First-principles data

Task: estimate the OFR2 result for calcium chromium boride (CaCr2B6) in Immm, no. 71.
Answer: cell volume 164.5 Å³, number of formula units Z 2 and volume per atom 9.138 Å³

Task: estimate the r2SCAN result for the Sc-Zr-Sn compound ScZr2Sn in P4/mmm, no. 123.
Answer: cell volume 89.32 Å³ and number of formula units Z 1

Task: estimate the LDA result for L12 FeNi3 in Pm-3m, no. 221.
Answer: cell volume (Z = 1) 40.96 Å³ and volume per atom 10.24 Å³

Task: estimate the r2SCAN result for TiVTc2 in Fm-3m.
Answer: cell volume 226.1 Å³ and number of formula units Z 4

Q: What does HSE03+SOC give for Zr3Au2In in P4/mmm?
A: The cell volume (Z = 1) is 121.4 Å³.

Q: What does r2SCAN give for copper zinc oxide (CuZnO2) in P4_2/mmc, no. 131?
A: The cell volume (8 atoms) is 91.04 Å³.

Task: estimate the r2SCAN result for FeCo7Cu2Te2 in P-3m1.
Answer: cell volume (24 atoms) 362.9 Å³ and volume per atom 15.12 Å³

Q: What does MACE-MPA-0 (machine-learned potential) give for AlIn3Sb2As2 in Cmm2, no. 35?
A: The cell volume is 498.2 Å³ and the number of formula units Z is 2.

Q: What does PET-OMat-S (machine-learned potential) give for IrGeP in Pmn2_1, no. 31?
A: The cell volume is 97.51 Å³ and the number of atoms in the cell is 6.

Task: estimate the r2SCAN+rVV10 result for barium gallium telluride (BaGa3Te4) in R-3m, no. 166.
Answer: cell volume (hexagonal axes, 48 atoms) 1751 Å³

Q: What does PBEsol give for KInH2F4 in I422, no. 97?
A: The cell volume (16 atoms) is 227.3 Å³.

Q: What does MACE-MPA-0 (machine-learned potential) give for yttrium scandium indium nitride (Y3Sc4InN8) in Pm, no. 6?
A: The cell volume is 207.1 Å³ and the number of formula units Z is 1.

Q: What does AM05 give for CaMg2NSb in P4/mmm?
A: The cell volume is 92.78 Å³ and the number of formula units Z is 1.

Task: estimate the PBE+U result for barium scandium nickel oxide (Ba4Sc2Ni2O9) in Fmmm, no. 69.
Answer: cell volume (68 atoms) 1115 Å³ and volume per atom 16.39 Å³

Q: What does MACE-MPA-0 (machine-learned potential) give for barium magnesium arsenide (BaMg2As2) in I4/mmm, no. 139?
A: The cell volume (10 atoms) is 263.5 Å³.

Task: estimate the PBE result for Se in P3_121, no. 152 (remark: doubtful: it relaxed to a cell whose proportions differ from the given one's by over 8%).
Answer: cell volume 84.49 Å³ and number of atoms in the cell 3

Q: What does PBEsol give for yttrium iron carbide (YFe2C6) in P-31m, no. 162 (remark: doubtful: the cell's symmetry or starting geometry may have kept it from a lower structure)?
A: The cell volume (Z = 1) is 108.4 Å³.

Q: What does MACE-MPA-0 (machine-learned potential) give for rock-salt LuS in Fm-3m?
A: The cell volume is 157.8 Å³ and the number of formula units Z is 4.

Task: estimate the optPBE-vdW result for B20 CoGe in P213.
Answer: cell volume 100.9 Å³, number of atoms in the cell 8 and volume per atom 12.62 Å³

Task: estimate the revPBE result for europium boride (EuB6) in Pm-3m, no. 221.
Answer: cell volume 73.08 Å³, number of atoms in the cell 7 and volume per atom 10.44 Å³

Q: What does r2SCAN give for nickel indium sulfide (NiIn10S10) in Pbam, no. 55?
A: The cell volume (Z = 2) is 997.9 Å³ and the volume per atom is 23.76 Å³.

Q: What does HSE06 give for alpha-GaPO4 in P3_121, no. 152?
A: The cell volume is 239.6 Å³ and the number of atoms in the cell is 18.

Task: estimate the PET-OMAD-S+D3(BJ) (machine-learned potential) result for BiSeI in Pnma, no. 62.
Answer: cell volume 349.2 Å³, number of atoms in the cell 12 and volume per atom 29.10 Å³

Task: estimate the MACE-MPA-0 (machine-learned potential) result for CuAg2InP2O8 in C2/m.
Answer: cell volume 360.8 Å³, number of formula units Z 2 and volume per atom 12.88 Å³